{"formula": "hafnium vanadium molybdenum nitride Hf₂VMoN₂", "sg": "Amm2, #38", "xc": "r²SCAN", "volume of the conventional unit cell [Å³]": 159.8, "number of atoms in the cell": 12, "volume per atom [Å³]": 13.31}
{"formula": "vanadium molybdenum silicide V₂MoSi", "sg": "Ama2, #40", "xc": "optB88-vdW", "volume of the conventional unit cell [Å³]": 216.6, "number of formula units Z": 4}
{"formula": "gallium chromium oxide Ga₄Cr₂O₉", "sg": "P-3c1, #165", "xc": "r²SCAN+U", "volume of the conventional unit cell (30 atoms) [Å³]": 290.4}
{"formula": "Ge₆SSe₂Te₃", "sg": "C2/m, #12", "xc": "GGA-PBEsol", "volume of the conventional unit cell [Å³]": 554.5, "number of atoms in the cell": 24}
{"formula": "lithium nitride (Li₃N)", "sg": "P6/mmm, #191", "xc": "r²SCAN", "volume of the conventional unit cell [Å³]": 43.52, "number of atoms in the cell": 4}
{"formula": "intermetallic BaPt₂Al₅", "sg": "Immm, #71", "xc": "r²SCAN", "volume of the conventional unit cell [Å³]": 319.7, "number of formula units Z": 2, "volume per atom [Å³]": 19.98}
{"formula": "Ga5N2As3", "sg": "R3m", "xc": "r²SCAN", "volume of the conventional unit cell (hexagonal axes, 30 atoms) [Å³]": 537.9}
{"formula": "intermetallic TlNa₂Bi", "sg": "Pmmn, #59", "xc": "SG4", "volume of the conventional unit cell (8 atoms) [Å³]": 220.4}
{"formula": "SrNiSi3", "sg": "I4mm", "xc": "r²SCAN", "volume of the conventional unit cell (Z = 2) [Å³]": 170.2}
{"formula": "lanthanum silver nitride La₄Ag₂N", "sg": "I4/mmm, #139", "xc": "r²SCAN", "volume of the conventional unit cell (Z = 2) [Å³]": 394.5, "volume per atom [Å³]": 28.18}
{"formula": "TiO₄Se", "sg": "C2/m, #12", "xc": "r²SCAN+D4", "volume of the conventional unit cell [Å³]": 320.9, "number of formula units Z": 4}
{"formula": "lithium nitrate (LiNO₃)", "sg": "R-3c, #167", "xc": "HSE06", "volume of the conventional unit cell (hexagonal axes, 30 atoms) [Å³]": 291.7, "volume per atom [Å³]": 9.725}
{"formula": "intermetallic LaAl₄", "sg": "I4/mmm, #139", "xc": "CHGNet 0.3.0 (machine-learned potential)", "volume of the conventional unit cell [Å³]": 212.4, "number of formula units Z": 2}
{"formula": "lead hafnium titanium oxide Pb₂HfTiO₆", "sg": "P4/mmm, #123", "xc": "MACE-MPA-0 (machine-learned potential)", "volume of the conventional unit cell [Å³]": 135.1, "number of atoms in the cell": 10}
{"formula": "intermetallic MgNi₅", "sg": "P-62m, #189", "xc": "MACE-MPA-0 (machine-learned potential)", "volume of the conventional unit cell (6 atoms) [Å³]": 71.19}
{"formula": "potassium cadmium arsenide K₄CdAs₂", "sg": "R-3m, #166", "xc": "PET-OMAD-S (machine-learned potential)", "volume of the conventional unit cell (hexagonal axes) [Å³]": 785.7, "number of formula units Z": 3, "volume per atom [Å³]": 37.42}
{"formula": "copper magnesium gallium sulfide CuMg₂GaS₄", "sg": "I-42m, #121", "xc": "HSEsol", "volume of the conventional unit cell [Å³]": 324.6, "number of formula units Z": 2}
{"formula": "intermetallic Pd₃PtPb₄", "sg": "Pm, #6", "xc": "GGA-PBEsol", "volume of the conventional unit cell (8 atoms) [Å³]": 165.3}
{"formula": "Na2SO4", "sg": "Fd-3m", "xc": "GGA-PBE", "volume of the conventional unit cell [Å³]": 661.4, "number of formula units Z": 8}
{"formula": "Pt4AgLiIn2", "sg": "P4/mmm", "xc": "PET-OMat-S (machine-learned potential)", "volume of the conventional unit cell (8 atoms) [Å³]": 132.4}
{"formula": "uranium nitride (UN)", "sg": "Fm-3m, #225", "xc": "GGA-PBE", "volume of the conventional unit cell [Å³]": 115.0, "number of formula units Z": 4}
{"formula": "indium gallium aluminum phosphide In₄GaAl₂P₇", "sg": "R3m, #160", "xc": "MACE-MPA-0 (machine-learned potential)", "volume of the conventional unit cell (hexagonal axes, 42 atoms) [Å³]": 1011}
{"formula": "intermetallic BaPt", "sg": "P6₃/mmc, #194", "xc": "r²SCAN", "volume of the conventional unit cell (4 atoms) [Å³]": 122.0}
{"formula": "scandium gallium nitride Sc₂GaN₃", "sg": "I4/mmm, #139", "xc": "r²SCAN", "volume of the conventional unit cell [Å³]": 130.7, "number of formula units Z": 2}
{"formula": "intermetallic LiAg₇", "sg": "Fm-3m, #225", "xc": "MACE-MPA-0 (machine-learned potential)", "volume of the conventional unit cell [Å³]": 567.4, "number of formula units Z": 4}
{"formula": "MoIr2Cu", "sg": "P4/mmm", "xc": "r²SCAN+rVV10", "volume of the conventional unit cell [Å³]": 55.48, "number of atoms in the cell": 4, "volume per atom [Å³]": 13.87}
{"formula": "palladium bromide (PdBr₂)", "sg": "Pa-3, #205", "xc": "HISS", "volume of the conventional unit cell [Å³]": 266.3, "number of atoms in the cell": 12, "volume per atom [Å³]": 22.19}
{"formula": "aluminum molybdenum oxide AlMoO₅", "sg": "C2/c, #15", "xc": "r²SCAN+U", "volume of the conventional unit cell (Z = 4) [Å³]": 378.0}
{"formula": "Sr2HfSiO6", "sg": "Fm-3m", "xc": "GGA-PBEsol", "volume of the conventional unit cell [Å³]": 460.3, "number of formula units Z": 4}
{"formula": "rhodium palladium indium selenide RhPd₄InSe", "sg": "P4/mmm, #123", "xc": "GGA-PBEsol", "volume of the conventional unit cell [Å³]": 111.3, "number of formula units Z": 1}
{"formula": "zinc orthotitanate (Zn₂TiO₄)", "sg": "P-3m1, #164", "xc": "r²SCAN", "volume of the conventional unit cell [Å³]": 159.9, "number of atoms in the cell": 14}
{"formula": "In₅NSb₄", "sg": "R3m, #160", "xc": "LDA", "volume of the conventional unit cell (hexagonal axes) [Å³]": 901.6, "number of atoms in the cell": 30}